DFT results

Formula & Space group & Functional & Remark & Result \\
\hline
SmV$_4$Cu$_3$O$_{12}$ & No. 12 & PBE+U & - & unit cell volume 412.8 Å³; number of formula units Z 2 \\
ScNiGe & No. 62 & r²SCAN & - & unit cell volume (12 atoms) 184.8 Å³; volume per atom 15.40 Å³ \\
Pb2MgSnTe4 & R3m & HSE & - & unit cell volume (hexagonal axes) 764.9 Å³; number of formula units Z 3 \\
SrIr$_4$Ga$_6$ & No. 187 & r²SCAN & - & unit cell volume 185.1 Å³; number of formula units Z 1 \\
Al$_4$TiO$_8$ & No. 12 & MACE-MPA-0 (machine-learned potential) & - & unit cell volume 272.4 Å³; number of atoms in the cell 26 \\
BaNi$_4$O$_8$ & No. 166 & r²SCAN & - & unit cell volume (hexagonal axes) 529.6 Å³; number of atoms in the cell 39; volume per atom 13.58 Å³ \\
Ti$_5$Te$_4$ & No. 87 & MACE-MPA-0 (machine-learned potential) & - & unit cell volume 391.6 Å³; number of formula units Z 2 \\
AsI3 & R-3 & B3LYP & it relaxed far from the starting structure & unit cell volume (hexagonal axes, Z = 6) 1998 Å³ \\